crystal, symmetry, case, functional, remark, result
anti-Ruddlesden-Popper Ca4Sb2O, I4/mmm, "hydrogen interstitial, optimal growth conditions for forming the defect", r2SCAN+rVV10 with HSE06 band edges, -, "E_f(q = +1, EF = E_VBM) 1.15 eV; E_f(q = -1, EF = E_VBM) 2.22 eV"
Mg2 Se1 Te1, P3m1, "bromine replacing selenium, optimal growth conditions for forming the defect", r2SCAN+rVV10 with HSE06 band edges, further charges may be stable, "E_f(q = +1, EF = E_VBM) -1.32 eV; E_f(q = -1, EF = E_VBM) 4.36 eV"
Cu1 Mg1 O4 V1, Cmcm, "praseodymium replacing copper, optimal growth conditions for forming the defect", r2SCAN with HSE06 band edges, further charges may be stable, "E_f(q = +2, EF = E_VBM) 1.44 eV; E_f(q = +1, EF = E_VBM) 2.67 eV; E_f(q = 0, EF = E_VBM) 4.50 eV"
SrIn2P2, P63/mmc, "As on P's site, in the growth that favours it most", r2SCAN+rVV10 with HSE06 band edges, -, "E_f(q = 0, EF = E_VBM) 0.01 eV"
Mg6CdZnO8, P4/mmm, "In on Cd's site, in the growth that favours it most", r2SCAN with HSE06 band edges, further charges may be stable, "E_f(q = +1, EF = E_VBM) -1.75 eV; E_f(q = 0, EF = E_VBM) 1.19 eV"
ferroelectric LiTaO3, R3c, "Ta vacancy, in the growth that favours it most", r2SCAN with HSE06 band edges, -, "E_f(q = +3, EF = E_VBM) 3.35 eV; E_f(q = +2, EF = E_VBM) 4.22 eV; E_f(q = 0, EF = E_VBM) 7.01 eV; E_f(q = -5, EF = E_VBM) 18.17 eV"
Dy1 Rb1 S2, R-3m, "rubidium vacancy, optimal growth conditions for forming the defect", r2SCAN+rVV10 with HSE06 band edges, -, "E_f(q = +1, EF = E_VBM) 0.91 eV; E_f(q = 0, EF = E_VBM) 1.22 eV; E_f(q = -1, EF = E_VBM) 1.59 eV"
Cu1 In3 P2 Te2, P-4m2, "phosphorus vacancy, optimal growth conditions for forming the defect", r2SCAN+rVV10 with HSE06 band edges, -, "E_f(q = -1, EF = E_VBM) 2.75 eV; E_f(q = -2, EF = E_VBM) 3.90 eV; E_f(q = -3, EF = E_VBM) 5.12 eV"
Ag1 Ga1 S3 Zn1, Cm, "zinc antisite on the gallium site, optimal growth conditions for forming the defect", r2SCAN with HSE06 band edges, further charges may be stable, "E_f(q = +1, EF = E_VBM) 1.29 eV; E_f(q = 0, EF = E_VBM) 0.37 eV; E_f(q = -1, EF = E_VBM) 0.82 eV"
Cu4 Na2 S3, C2/m, "erbium replacing sodium, Wyckoff position 4i (0.17, 0, 0.34), at the chemical potential limit that most favours the defect", r2SCAN with HSE06 band edges, further charges may be stable, "E_f(q = 0, EF = E_VBM) 1.95 eV"
theta-aluminum trifluoride, -, "chlorine replacing fluorine, 8j position, fractional coordinates 0.12, 0.12, 0.09, at the defect's most favourable allowed chemical potentials", r2SCAN with HSE06 band edges, -, "E_f(q = +2, EF = E_VBM) -1.78 eV; E_f(q = +1, EF = E_VBM) -1.57 eV"
As4 Cd1 Mg1 Si2, I-4, "aluminum replacing silicon, Wyckoff position 2b at (0, 0, 0.5), most favourable chemical potential limit for the defect", r2SCAN with HSE06 band edges, -, "E_f(q = +1, EF = E_VBM) 1.49 eV; E_f(q = 0, EF = E_VBM) 1.08 eV; E_f(q = -1, EF = E_VBM) 1.11 eV"
α-La2W2O9, -, "hydrogen interstitial, optimal growth conditions for forming the defect", r2SCAN with HSE06 band edges, -, "E_f(q = +1, EF = E_VBM) -2.55 eV; E_f(q = 0, EF = E_VBM) 1.10 eV; E_f(q = -1, EF = E_VBM) 5.20 eV"
GeSiS3, P21/c, "interstitial H, in the growth that favours it most", r2SCAN+rVV10 with HSE06 band edges, -, "E_f(q = +1, EF = E_VBM) 0.19 eV; E_f(q = 0, EF = E_VBM) 1.86 eV; E_f(q = -1, EF = E_VBM) 2.86 eV"
Ag1 Cd1 Cu1 Si1 Te4, I-4, "hydrogen interstitial, optimal growth conditions for forming the defect", r2SCAN+rVV10 with HSE06 band edges, -, "E_f(q = +1, EF = E_VBM) 1.26 eV; E_f(q = -1, EF = E_VBM) 2.16 eV"
monoclinic lanthanum dititanate, -, "native lanthanum interstitial, optimal growth conditions for forming the defect", r2SCAN with HSE06 band edges, further charges may be stable, "E_f(q = +3, EF = E_VBM) -7.92 eV; E_f(q = +2, EF = E_VBM) -4.12 eV"
Ca6Bi2AsP, P21/c, "Co on Ca's site, site 4e at 0.14 0.04 0.25, in the growth that favours it most", r2SCAN+rVV10 with HSE06 band edges, -, "E_f(q = +3, EF = E_VBM) 2.07 eV; E_f(q = +2, EF = E_VBM) 1.75 eV; E_f(q = +1, EF = E_VBM) 1.80 eV; E_f(q = 0, EF = E_VBM) 2.04 eV; E_f(q = -1, EF = E_VBM) 3.08 eV; E_f(q = -2, EF = E_VBM) 5.04 eV"
La2 O9 Si1 Ti2, C2/m, "titanium vacancy, 4g site at (0, 0.24, 0), under growth conditions most favorable to the defect", r2SCAN with HSE06 band edges, -, "E_f(q = +4, EF = E_VBM) 3.63 eV; E_f(q = +3, EF = E_VBM) 3.54 eV; E_f(q = +2, EF = E_VBM) 3.74 eV; E_f(q = +1, EF = E_VBM) 4.78 eV; E_f(q = 0, EF = E_VBM) 6.17 eV; E_f(q = -1, EF = E_VBM) 7.48 eV"
O24 P6 Ti3 W1, R3, "chlorine replacing oxygen, Wyckoff position 9b at (0.18, 0.72, 0.83), most favourable chemical potential limit for the defect", r2SCAN with HSE06 band edges, further charges may be stable, "E_f(q = +1, EF = E_VBM) -1.09 eV; E_f(q = 0, EF = E_VBM) 1.80 eV"
strontium gallate, P21/c, "native gallium interstitial, optimal growth conditions for forming the defect", r2SCAN with HSE06 band edges, further charges may be stable, "E_f(q = +3, EF = E_VBM) -7.63 eV; E_f(q = +2, EF = E_VBM) -4.29 eV; E_f(q = +1, EF = E_VBM) -1.76 eV"
N4 Si1 Sn1 Zn2, Pmn21, "lithium replacing zinc, Δμ from equilibrium with the host's decomposition products", r2SCAN with HSE06 band edges, further charges may be stable, "E_f(q = +1, EF = E_VBM) 2.68 eV; E_f(q = 0, EF = E_VBM) 2.11 eV; E_f(q = -1, EF = E_VBM) 2.55 eV"
Ba1 O3 Sr2, Immm, "chlorine replacing oxygen, 4j position, fractional coordinates 0.5, 0, 0.18, at the defect's most favourable allowed chemical potentials", r2SCAN with HSE06 band edges, further charges may be stable, "E_f(q = 0, EF = E_VBM) 2.23 eV"
Ca1 O10 S3, P21/c, "carbon replacing oxygen, Wyckoff position 4e (0.18, 0.65, 0.35), at the chemical potential limit most favorable to the defect", r2SCAN with HSE06 band edges, further charges may be stable, "E_f(q = 0, EF = E_VBM) 3.62 eV"
Ag1 Cu2 Se4 Ta1, P-42m, "tungsten replacing tantalum, optimal growth conditions for forming the defect", r2SCAN+rVV10 with HSE06 band edges, -, "E_f(q = +1, EF = E_VBM) 0.21 eV; E_f(q = 0, EF = E_VBM) 1.49 eV; E_f(q = -1, EF = E_VBM) 3.60 eV"